{"compound": "zinc-blende gallium monophosphide", "method": "GGA-PBEsol", "Poisson's ratio (Hill average)": 0.242, "longitudinal speed of sound in a polycrystal [km/s]": 6.128, "transverse speed of sound in a polycrystal [km/s]": 3.573, "elastic Debye temperature [K]": 434.1, "expt.": "Poisson's ratio 0.31 (single crystal), longitudinal speed of sound 6.32 km/s (298 K), transverse speed of sound 3.75 km/s, Debye temperature 450 K (zincblende)"}